First-principles data

According to GGA-PBE, B4 Nd4 Ni13 [No. 65] has a volume of the unit cell (42 atoms) of 587.2 Å³.
At the r²SCAN level, Ag2 Al1 Ga1 La1 [No. 129] shows a volume of the conventional unit cell (10 atoms) of 213.2 Å³.
At the r²SCAN level, Na2 P2 Th1 [No. 164] shows a unit cell volume (5 atoms) of 122.9 Å³.
According to r2SCAN+rVV10, Ba2 S6 Th1 [No. 137] has a cell volume of 484.2 Å³, a number of atoms in the cell of 18 and a volume per atom of 26.90 Å³.
According to LDA, TiIr [P4/mmm] has a unit cell volume (2 atoms) of 28.51 Å³.
At the GGA-PBEsol level, tetragonal Mn3Ga shows a unit cell volume (Z = 2) of 96.48 Å³.
At the GGA-PBEsol level, CdMnS2 [Cm] shows a conventional cell volume (24 atoms) of 548.3 Å³.
According to PET-OMat-S (machine-learned potential), S2 Se1 Te3 Zn6 [No. 8] has a unit-cell volume of 605.7 Å³, a number of atoms in the cell of 24 and a volume per atom of 25.24 Å³.
According to r2SCAN+rVV10, Cd3 Cs2 Te4 [No. 72] has a cell volume (Z = 4) of 1365 Å³.
According to r²SCAN, Nb4 Pb1 Zr2 [No. 139] has a volume of the unit cell of 282.1 Å³ and a number of atoms in the cell of 14.
According to GGA-PBEsol, Li2SiS3 [Cc] has a unit cell volume of 459.0 Å³, a number of atoms in the cell of 24 and a volume per atom of 19.12 Å³.
According to r²SCAN, Ba2RuFeSe6 [Fm-3m] (remark: doubtful) has a unit cell volume (40 atoms) of 1015 Å³.
At the GGA-PBEsol level, Ag1 Ga1 Te2 [No. 115] shows a volume of the unit cell (Z = 1) of 119.7 Å³ and a volume per atom of 29.91 Å³.
At the PET-OMAD-S (machine-learned potential) level, Ga1 Sb3 Sn1 Zn1 [No. 44] shows a unit-cell volume (12 atoms) of 362.1 Å³.
According to r²SCAN, As1 Li3 Pt2 [No. 141] has a conventional cell volume (Z = 4) of 323.3 Å³ and a volume per atom of 13.47 Å³.
According to r2SCAN+rVV10, Ni1 O3 Tc1 [No. 155] has a unit cell volume (hexagonal axes, Z = 6) of 308.1 Å³.
According to SevenNet-0 (machine-learned potential), TaNi5 [F-43m] has a unit-cell volume of 284.9 Å³ and a number of atoms in the cell of 24.
At the r²SCAN level, YCuGa3 [I4mm] shows a unit cell volume (10 atoms) of 175.7 Å³ and a volume per atom of 17.57 Å³.
At the GGA-PBEsol level, NbP [I41md] shows a volume of the unit cell of 124.3 Å³ and a number of formula units Z of 4.
According to r2SCAN+U, Cs3 F11 Fe2 Tl4 [No. 139] has a cell volume V of 804.8 Å³, a number of formula units Z of 2 and a volume per atom of 20.12 Å³.
According to GGA-PBEsol, Ba2 Ga1 Nb1 O6 [No. 225] has a unit cell volume (Z = 4) of 517.1 Å³.
According to r2SCAN+D3(BJ)-ATM, As4 In5 Sb1 [No. 44] has a volume of the unit cell of 588.1 Å³ and a number of formula units Z of 2.
According to r2SCAN+rVV10, C8H26O4Pt2 [No. 2] has a volume of the conventional unit cell (Z = 2) of 647.2 Å³.
At the GGA-PBE level, Au1 Cs2 I6 Tl1 [No. 123] shows a unit cell volume (Z = 1) of 453.8 Å³ and a volume per atom of 45.38 Å³.
According to GGA-PBEsol, Fe3 Ni2 Rh1 [No. 156] has a volume of the unit cell (6 atoms) of 69.51 Å³.
According to PET-MAD-S 1.6 (machine-learned potential), Nb10AgAu [C2/m] has a volume of the unit cell of 430.3 Å³ and a number of formula units Z of 2.
At the OFR2 level, AlB2-type MgB2 [No. 191] shows a unit cell volume of 28.59 Å³ and a number of atoms in the cell of 3.
At the GGA-PBEsol level, B2 FeSi shows a unit cell volume (Z = 1) of 20.68 Å³.
According to r²SCAN, K7 Ni3 O6 [No. 123] has a volume of the unit cell (16 atoms) of 338.9 Å³ and a volume per atom of 21.18 Å³.
According to r2SCAN+rVV10, LaSi3As5 [P21] has a unit cell volume of 831.2 Å³, a number of atoms in the cell of 36 and a volume per atom of 23.09 Å³.
At the r²SCAN level, Cu2 In2 Li2 Na1 S10 Tl3 [No. 5] shows a unit cell volume of 938.4 Å³ and a number of formula units Z of 2.
According to rev-vdW-DF2, Ge1 Se1 Sn1 Te1 [No. 6] has a cell volume of 222.0 Å³ and a number of atoms in the cell of 8.